According to PBEsol+DMFT, the Mg-Ru-Sn compound Mg2Ru2Sn in P4/mbm has a Sommerfeld coefficient γ of 11.655 mJ/(mol K²).
At the PBEsol+DMFT level, the W-Co compound WCo7 in Fm-3m shows a Sommerfeld coefficient γ of 67.296 mJ/(mol K²).